DFT results

Formula & Symmetry & Method & Result \\
\hline
C₉H₁₈F₃O₃STe₂ & P1̄ & r2SCAN+rVV10 & volume of the conventional unit cell 738.7 Å³; number of formula units Z 2 \\
Y₈Sc₁₈VN₂₇ & C2/m & r2SCANh & volume of the unit cell (108 atoms) 1320 Å³ \\
SrAg₂GaSi & I4mm & r2SCAN meta-GGA & volume of the unit cell (10 atoms) 209.5 Å³; volume per atom 20.95 Å³ \\
Mn2SnGe & I4mm & HSE06 hybrid DFT & unit cell volume (8 atoms) 117.9 Å³; volume per atom 14.74 Å³ \\